| Crystal | Space group | System | Method | Result |
|---|---|---|---|---|
| BaCuMgF7 | P2_1/c, no. 14 | temperature: 300 K | r2SCAN | lattice thermal conductivity along the a axis within a single 100 nm grain 1.7 W/m·K; intragrain lattice thermal conductivity along b for a grain size of 100 nm 1.8 W/m·K; c-axis κ_ph within one 100 nm crystallite 1.9 W/m·K |
| LaIr2 | Fd-3m, no. 227 | - | r2SCAN | slope of ω(P) for the highest-energy phonon 3.2 cm-1/GPa; Grueneisen coefficient of the highest-lying vibrational mode 3.14; γ_min for phonon modes with ω ≥ 50 cm-1 -1.2; bulk modulus 186 GPa |